Calculated properties

Compound & Symmetry & Case & Theory & Remark & Result \\
\hline
tetragonal Ga2 Mg1 Se4 & I-4, #82 & - & r²SCAN+rVV10 and r²SCAN & signs depend on the cell's orientation & e14 coefficient 0.13 C/m2; e15 coefficient -0.01 C/m2; e31 coefficient -0.02 C/m2; e36 coefficient 0.19 C/m2 \\
layered LiRhO2 & R-3m & - & DFT (r2SCAN) & - & ab-plane effective electron mass 1.1 m0; electron m* (∥ c) 1.5 m0 \\
rhombohedral In1 Mg3 Rh3 & R-3m, #166 & - & DFT (r2SCAN) & - & unscreened Drude plasma frequency ħω_p 4.19 eV; smallest eigenvalue of the unscreened plasma frequency tensor 3.95 eV; lowest plasmon excitation energy 12.39 eV; plasmonic FOM (−Re ε/Im ε) at 633 nm 0.20; solar absorptivity of the opaque material 43 %; daylight transmission at 10 nm thickness 23 % \\
Pt2 S3 Se1 & - & atomically thin sheet & DFT (PBEsol) & - & conduction band minimum below the vacuum level 4.54 eV \\
monoclinic Gd2 O5 Zr1 & C2/c, #15 & - & DFT (r2SCAN) & - & maximum on-site magnetic moment 6.83 μ_B; J$_s$ 0.00 T; energy advantage of parallel spin alignment over the best alternative arrangement -2 meV per magnetic atom \\
orthorhombic C1 Ru2 & Pnnm, #58 & - & HISS & - & calculated E$_{gap}$ 0.00 eV \\
hexagonal Fr1 H4 Li1 N2 & P6$_2$22, #180 & - & r²SCAN shifted to the HSE06 gap & - & zero-frequency electronic refractive index 1.73; high-frequency dielectric constant 2.99; n at 589 nm 1.76; birefringence in the long-wavelength limit 0.034; birefringence at 589 nm 0.050; Abbe's number 26 \\
Fm-3m LaH$_2$(110)/I-42d ZnSiAs$_2$(110) contact & - & - & r²SCAN+rVV10 with HSE06 band edges & this method failed a lab check: a barrier's change between two metals on one substrate & E$_c$ − E$_F$ at the interface 0.49 eV; E$_F$ − E$_v$ at the interface 1.20 eV \\
Ru2PtAl3 & P4/mmm & - & DFT (r2SCAN) & - & enthalpy of formation -0.90 eV/atom \\
orthorhombic In1 Ti2 & Cmcm, #63 & - & PET-OMat-S (machine-learned potential) & - & Θ$_D$ (elastic) 321.1 K \\
monoclinic Ag1 In1 Mn1 Te3 & Cm, #8 & - & r²SCAN+rVV10 & - & m*$_h$,b 0.27 m0; m$_h$* along c 1.8 m0; effective mass of holes normal to the (100) plane 25 m0 \\
BaIrAuSb2 & P4/nmm & - & hybrid DFT (HSE06) & - & calculated E$_{gap}$ with SO coupling 0.00 eV \\